Computed values

1. ZnBeS2 (space group Pmc21): HSE06 with spin-orbit coupling where it matters, averaged at 300 K, over all directions HSE06 mean hole effective mass mh* 0.74 m_0
2. BaIn2Sb4 (space group Pnma): HSE06 with spin-orbit coupling where it matters, averaged at 300 K, over all directions HSE06 mean hole effective mass mh* 0.32 m_0
3. InS (indium monosulfide) (space group Pnnm): HSE06 with spin-orbit coupling where it matters, averaged at 300 K, over all directions HSE06 mean hole effective mass mh* 0.58 m_0